DFT results

Within r2SCAN+rVV10, tetragonal CuAl2(110) grown on cubic ScF3(100) (remark: this method failed a lab check: work of separation) is found to have a W_sep of 0.62 J m-2.
the interface between TiN(001) and TaC(110) was studied in r2SCAN+rVV10, where its W_sep equals 3.01 J m-2, its W_adh (upper limit 2 × metal surface energy) equals 3.01 J m-2, its Young's contact angle equals 46.6 degrees and its interfacial separation equals 2.16 Å.
Within r2SCAN+rVV10, cubic KBr(110) grown on rhombohedral KNdTe2(10-14), coincidence cell 2 is found to have a W_sep of 0.340 J m-2, a shortest distance across the interface of 3.13 Å and an interfacial dipole of -0.818 eV.
cubic TiN(100) grown on cubic CrN(100) was studied in r2SCAN+rVV10 (remark: this method failed a lab check: work of separation), where its W_sep equals 3.62 J m-2.